Zn/Si (111) interface
functional: r2SCAN
specific interfacial energy: 0.75 J m⁻²

NiBi2/β-Ga2O3 (100) interface
functional: r2SCAN
specific interfacial energy: 0.82 J m⁻²

LaPt5/Ga2AsSb (001) interface
functional: r2SCAN
specific interfacial energy: 0.07 J m⁻²

VPt3/AlGaN2 (000-1) interface
functional: r2SCAN
specific interfacial energy: 1.47 J m⁻²

Hf2Pd/3C-SiC (110) interface
functional: r2SCAN
specific interfacial energy: 1.55 J m⁻²

Au2Bi on InAlP2(110)
functional: r2SCAN
specific interfacial energy: 0.48 J m⁻²

PtSn4/β-Ga2O3 (100) interface
functional: r2SCAN
specific interfacial energy: 1.22 J m⁻²

CuGa2/AlGaN2 (10-10) interface
functional: r2SCAN
specific interfacial energy: 1.31 J m⁻²

ZrTe3 on AlP(001)
functional: r2SCAN
specific interfacial energy: 0.63 J m⁻²

ZrGa on 4H-SiC(000-1)
functional: r2SCAN
specific interfacial energy: 1.81 J m⁻²

PdCu3/AlGaN2 (000-1) interface
functional: r2SCAN
specific interfacial energy: 1.79 J m⁻²

CoSi/ZnSe (110) interface
functional: r2SCAN
specific interfacial energy: 1.96 J m⁻²

Ca5Si3/Si (110) interface, with S segregation
functional: r2SCAN
specific interfacial energy: -0.40 J m⁻²

VIr3/AlSb (110) interface
functional: r2SCAN
specific interfacial energy: 0.72 J m⁻²

ReB2/AlN (10-10) interface
functional: r2SCAN
specific interfacial energy: 3.26 J m⁻²

Lu/Ga2AsSb (110) interface
functional: r2SCAN
specific interfacial energy: -2.63 J m⁻²

AuCu/ZnO (000-1) interface
functional: r2SCAN
specific interfacial energy: 0.90 J m⁻²

Li on Ge(110)
functional: r2SCAN
specific interfacial energy: -1.75 J m⁻²

IrGa/CdTe (001) interface
functional: r2SCAN
specific interfacial energy: 0.60 J m⁻²

YCu5/Si (110) interface
functional: r2SCAN
specific interfacial energy: 0.48 J m⁻²

Ru2Si/Si (111) interface, with P segregation
functional: r2SCAN
specific interfacial energy: 0.09 J m⁻²

Ni3Sn4/Si (111) interface
functional: r2SCAN
specific interfacial energy: 0.51 J m⁻²

YPt2/Si (110) interface
functional: r2SCAN
specific interfacial energy: -0.04 J m⁻²

V2AlC on BeTe(001)
functional: r2SCAN
specific interfacial energy: 1.00 J m⁻²